Calculated properties

Within r2SCAN, Ba3Rh3In in Cmcm is found to have an elastic constant (C44) of 17.7 GPa, an elastic constant (C55) of 18.3 GPa and an elastic constant (C66) of 17.8 GPa.
La3Zn8Ga3 in C2/m, no. 12 was studied in r2SCAN, where its elastic constant (C46) equals -4.5 GPa.
Within r2SCAN, SrBi2ZrO6 in R3, no. 146 (remark: elastically unstable) is found to have an elastic constant (C11) of 105 GPa, an elastic constant (C12) of 97.4 GPa, an elastic constant (C13) of 27.8 GPa, an elastic constant (C33) of 74.9 GPa, an elastic constant (C44) of 20.9 GPa and an elastic constant (C14) of 3.8 GPa.
Within r2SCAN, ZrTiZn2 in P4/mmm, no. 123 is found to have an elastic constant (C11) of 153 GPa, an elastic constant (C12) of 102 GPa, an elastic constant (C13) of 99.3 GPa, an elastic constant (C33) of 164 GPa, an elastic constant (C44) of 92.5 GPa and an elastic constant (C66) of 91.0 GPa.
Within r2SCAN, SrCaCuGeSi2 in Fmmm is found to have an elastic constant (C11) of 178 GPa, an elastic constant (C12) of 21.7 GPa, an elastic constant (C13) of 39.1 GPa, an elastic constant (C22) of 107 GPa, an elastic constant (C23) of 18.0 GPa and an elastic constant (C33) of 181 GPa.
Ni(UO2)2(AsO4)2·12H2O in P-1 was studied in r2SCAN+U+rVV10, where its elastic constant (C11) equals 70.0 GPa, its elastic constant (C12) equals 3.4 GPa, its elastic constant (C13) equals 13.5 GPa, its elastic constant (C22) equals 68.6 GPa, its elastic constant (C23) equals 16.5 GPa and its elastic constant (C33) equals 49.5 GPa.
CaAlGe2 in P-3m1, no. 164 was studied in r2SCAN, where its elastic constant (C11) equals 133 GPa, its elastic constant (C12) equals 41.4 GPa, its elastic constant (C13) equals 29.7 GPa, its elastic constant (C33) equals 88.8 GPa, its elastic constant (C44) equals 40.7 GPa and its elastic constant (C14) equals 10.9 GPa.
Within r2SCAN, LiIrB in Fddd, no. 70 is found to have an elastic constant (C44) of 78.1 GPa, an elastic constant (C55) of 70.0 GPa and an elastic constant (C66) of 109 GPa.
Within r2SCAN, beta-stannous pyrophosphate in P-1, no. 2 is found to have an elastic constant (C11) of 45.7 GPa, an elastic constant (C12) of 9.9 GPa, an elastic constant (C13) of 11.0 GPa, an elastic constant (C22) of 41.9 GPa, an elastic constant (C23) of 3.1 GPa and an elastic constant (C33) of 43.5 GPa.
Sc4GeS2 in Cmcm, no. 63 was studied in r2SCAN, where its elastic constant (C11) equals 165 GPa, its elastic constant (C12) equals 69.4 GPa, its elastic constant (C13) equals 51.1 GPa, its elastic constant (C22) equals 140 GPa, its elastic constant (C23) equals 69.9 GPa and its elastic constant (C33) equals 165 GPa.
Sc4SbTe4 in C2/m, no. 12 was studied in r2SCAN+rVV10, where its elastic constant (C11) equals 86.5 GPa, its elastic constant (C12) equals 36.1 GPa, its elastic constant (C13) equals 26.2 GPa, its elastic constant (C22) equals 101 GPa, its elastic constant (C23) equals 20.6 GPa and its elastic constant (C33) equals 111 GPa.
Within r2SCAN+U+rVV10, NaTlFe2Br8 in C2/m is found to have an elastic constant (C46) of -2.0 GPa.
Within r2SCAN, Nb3S5 in P1 is found to have an elastic constant (C45) of -1.2 GPa, an elastic constant (C46) of -0.4 GPa and an elastic constant (C56) of 9.4 GPa.
Rh2Ga9 in P21/c, no. 14 was studied in r2SCAN, where its elastic constant (C11) equals 188 GPa, its elastic constant (C12) equals 69.0 GPa, its elastic constant (C13) equals 39.2 GPa, its elastic constant (C22) equals 180 GPa, its elastic constant (C23) equals 76.1 GPa and its elastic constant (C33) equals 175 GPa.
Within r2SCAN, Ca2GaRhO5 in Cmc21 is found to have an elastic constant (C44) of 54.1 GPa, an elastic constant (C55) of 38.8 GPa and an elastic constant (C66) of 60.7 GPa.
Within r2SCAN, Cu2WO5 in C2/m, no. 12 is found to have an elastic constant (C46) of 17.4 GPa.
CuBe in Pm-3m, no. 221 was studied in r2SCAN, where its elastic constant (C11) equals 204 GPa, its elastic constant (C12) equals 132 GPa and its elastic constant (C44) equals 136 GPa.
LaPt4Ga in Cmmm was studied in r2SCAN, where its elastic constant (C44) equals 23.1 GPa, its elastic constant (C55) equals 96.4 GPa and its elastic constant (C66) equals 39.5 GPa.
Within r2SCAN, CaAg2CuF6 in P21/c, no. 14 is found to have an elastic constant (C44) of 19.2 GPa, an elastic constant (C55) of 17.3 GPa, an elastic constant (C66) of 29.9 GPa, an elastic constant (C15) of -6.4 GPa, an elastic constant (C25) of 1.0 GPa and an elastic constant (C35) of -1.9 GPa.
Within r2SCAN, Hf3Pd2CuZn3 in P-62m, no. 189 is found to have an elastic constant (C11) of 209 GPa, an elastic constant (C12) of 102 GPa, an elastic constant (C13) of 131 GPa, an elastic constant (C33) of 161 GPa and an elastic constant (C44) of 77.8 GPa.
Within r2SCAN, Rh3PtSn4 in Pm, no. 6 is found to have an elastic constant (C44) of 40.7 GPa, an elastic constant (C55) of 80.2 GPa, an elastic constant (C66) of 95.1 GPa, an elastic constant (C15) of 0.5 GPa, an elastic constant (C25) of -3.3 GPa and an elastic constant (C35) of 0.4 GPa.
Within r2SCAN, Mg4IrAg in C2/m, no. 12 is found to have an elastic constant (C46) of -1.9 GPa.
Within r2SCAN+rVV10, GaSbTe3 in P21/m, no. 11 is found to have an elastic constant (C11) of 60.7 GPa, an elastic constant (C12) of 21.0 GPa, an elastic constant (C13) of 13.8 GPa, an elastic constant (C22) of 62.1 GPa, an elastic constant (C23) of 8.2 GPa and an elastic constant (C33) of 24.5 GPa.
Within r2SCAN, HfTi3O8 in P-1, no. 2 is found to have an elastic constant (C24) of 54.1 GPa, an elastic constant (C25) of 20.8 GPa, an elastic constant (C26) of -32.7 GPa, an elastic constant (C34) of 12.0 GPa, an elastic constant (C35) of -16.1 GPa and an elastic constant (C36) of 19.0 GPa.
CaTeO3 (calcium tellurite) in P21/c, no. 14 was studied in r2SCAN, where its elastic constant (C11) equals 29.6 GPa, its elastic constant (C12) equals 16.1 GPa, its elastic constant (C13) equals 14.8 GPa, its elastic constant (C22) equals 98.9 GPa, its elastic constant (C23) equals 17.8 GPa and its elastic constant (C33) equals 75.2 GPa.
Within r2SCAN, Y8Pd24Al in Pm-3m, no. 221 is found to have an elastic constant (C11) of 203 GPa, an elastic constant (C12) of 106 GPa and an elastic constant (C44) of 51.7 GPa.
Within r2SCAN, La2AlSn2 in C2/m, no. 12 is found to have an elastic constant (C11) of 111 GPa, an elastic constant (C12) of 23.9 GPa, an elastic constant (C13) of 26.0 GPa, an elastic constant (C22) of 115 GPa, an elastic constant (C23) of 52.9 GPa and an elastic constant (C33) of 99.7 GPa.
Within r2SCAN+rVV10, C20H12Cd3N2O12 in P-1 is found to have an elastic constant (C45) of 3.1 GPa, an elastic constant (C46) of -6.1 GPa and an elastic constant (C56) of -8.7 GPa.
Mg3TiPd12 in P4/mmm, no. 123 was studied in r2SCAN, where its elastic constant (C11) equals 183 GPa, its elastic constant (C12) equals 140 GPa, its elastic constant (C13) equals 135 GPa, its elastic constant (C33) equals 183 GPa, its elastic constant (C44) equals 74.5 GPa and its elastic constant (C66) equals 81.2 GPa.
RbAg3Te2 in C2/m, no. 12 was studied in r2SCAN+rVV10 (remark: elastically unstable), where its elastic constant (C46) equals 9.6 GPa.
AgNi2RuO6 in R3, no. 146 was studied in r2SCAN+U, where its elastic constant (C15) equals 1.6 GPa.
Within r2SCAN, Y2NiGe4 in Amm2, no. 38 is found to have an elastic constant (C44) of 58.4 GPa, an elastic constant (C55) of 65.1 GPa and an elastic constant (C66) of 57.4 GPa.